First-principles data

compound	space group	system	method	remark	result
BaCu2GeS4	P3121, no. 152	p-type carriers	r²SCAN+SOC	-	900 K Seebeck coefficient when doped to 1e+18 carriers per cubic centimeter 710 μV/K; 900 K Seebeck coefficient when doped to 1e+19 carriers per cubic centimeter 514 μV/K; 900 K Seebeck coefficient when doped to 1e+20 carriers per cubic centimeter 319 μV/K; 900 K Seebeck coefficient when doped to 1e+21 carriers per cubic centimeter 148 μV/K
RhIrP	P4/nmm, no. 129	(102) slab	r²SCAN	-	workfunction 4.7 eV
ErP3O9	Cc	-	r²SCAN	4f levels left out	formation energy relative to the convex hull 11 meV per atom; mass per unit volume 3.57 g/cm³
alpha-Bi2SeO5	Aem2, no. 39	-	PET-OMat-S+D3(BJ) (machine-learned potential)	-	lowest optical-branch frequency at the BZ center (negative for an imaginary mode) -27.05 1/cm
Sr2Pd5As2	P4/mmm, no. 123	-	r²SCAN	-	intraband plasma frequency 4.10 eV; vF,rms 5.78 ×10⁵ m/s; product of resistivity and mean free path 17.7 ×10⁻¹⁶ Ω m²; minimum unscreened plasma frequency 4.08 eV; Drude plasma energy (maximum over directions) 4.10 eV; ρ0λ along the best axis 17.4 ×10⁻¹⁶ Ω m²
Pd2CrO6	P-1, no. 2	-	r²SCAN+rVV10	-	√⟨u²⟩ per Cartesian component for Pd at 0 K 0.031 Å; √⟨u²⟩ per Cartesian component for Cr at 0 K 0.045 Å; √⟨u²⟩ per Cartesian component for O at 0 K 0.053 Å
VMo2	I4/mmm, no. 139	-	r²SCAN	-	bulk modulus 249 GPa
YSi3	I4/mmm	Mo substituting for Y (12-fold site), 1 in 8	DFT-LDA	doubtful: it includes the strain energy of another functional's geometry	energy of substitution 3.3 eV
HgFeF6	P-1	-	r²SCAN+U	-	maximum spin moment within an atomic sphere 3.32 μB
Sm4HoN5	I4, no. 79	-	HSE	4f levels left out	computed Eg (direct) 0.97 eV
Ni3CoO6	P-1, no. 2	-	r²SCAN	-	bulk modulus 234 GPa
CsPa2O6	Fd-3m, no. 227	-	r²SCAN	-	σ_abs/V for a small spherical nanoparticle in water at λ = 400–700 nm 3.9 μm²/μm³; σ_abs/V for a small spherical nanoparticle in water at λ = 700–1350 nm 13 μm²/μm³